{"compound": "Nb2O5 glass", "system": "W-on-Nb substitution (WNb), mean over sites, Fermi level at the valence band's top, against bcc W and bcc Nb", "method": "r²SCAN", "remark": "the same calculation in HSE06 failed its lab check; a learned potential made the glass", "formation energy for q = +1 [eV]": -0.37, "formation energy for q = 0 [eV]": 2.68, "formation energy for q = -1 [eV]": 5.76}
{"compound": "Si2N2O glass", "system": "Hf-on-Si substitution (HfSi), mean over sites, Fermi level at the valence band's top, against hcp Hf and Si", "method": "r²SCAN", "remark": "the same calculation in HSE06 failed its lab check in oxides; a learned potential made the glass", "formation energy for q = +1 [eV]": -0.68, "formation energy for q = 0 [eV]": -0.77, "formation energy for q = -1 [eV]": 2.37}
{"compound": "indium gallium zinc oxide (InGaZnO4)", "system": "neutral O vacancy (VO) (on the site with bonds of Ga 1.89, Ga 1.89, Zn 2.00, Zn 2.34 Å), ordered crystalline, neutral charge state", "method": "r²SCAN", "remark": "this method missed its lab check", "formation energy referenced to half an isolated O2 molecule [eV]": 4.61}
{"compound": "SiO2 glass", "system": "W-on-Si substitution (WSi), mean over sites, Fermi level at the valence band's top, against bcc W and Si", "method": "r²SCAN", "remark": "the same calculation in HSE06 failed its lab check; a learned potential made the glass", "formation energy for q = +2 [eV]": 0.56, "formation energy for q = +1 [eV]": 1.95, "formation energy for q = 0 [eV]": 5.25, "formation energy for q = -1 [eV]": 10.35}
{"compound": "La2Hf2O7 glass", "system": "interstitial Li (Li(i)), mean over sites, Fermi level at the valence band's top, against bcc Li", "method": "r²SCAN", "remark": "the same calculation in HSE06 failed its lab check; a learned potential made the glass", "formation energy for q = +1 [eV]": -3.30, "formation energy for q = 0 [eV]": 0.37}
{"compound": "CaS", "system": "Schottky pair, rock-salt", "method": "HSE", "remark": "not checked against measurements", "formation energy for non-interacting defects with full formal charges [eV]": 5.33}
{"compound": "amorphous Si3N4", "system": "interstitial Pt, mean over sites, Fermi level at the valence band's top, against fcc Pt", "method": "r²SCAN", "remark": "the same calculation in HSE06 failed its lab check in oxides; a learned potential made the glass", "formation energy for q = +2 [eV]": 1.84, "formation energy for q = +1 [eV]": 2.00, "formation energy for q = 0 [eV]": 2.28, "formation energy for q = -1 [eV]": 5.00}
{"compound": "amorphous Ga2O3", "system": "Cl on O's site, mean over sites, Fermi level at the valence band's top, against Cl2 molecules and O2 molecules", "method": "r²SCAN", "remark": "the same calculation in HSE06 failed its lab check; a learned potential made the glass; only 2 of 6 sites gave a value", "formation energy for q = 0 [eV]": 4.38}